Calculated properties

- ZrIrCuAl (F-43m): r2SCAN meta-GGA DOS at E_F with SOC 0.69 per eV per atom, cohesive energy E_c including the spin-orbit interaction 5.55 eV per atom
- RbMg(NH)(NH2) (Pnma): r²SCAN+rVV10 atomic volume 12.3 Å3/atom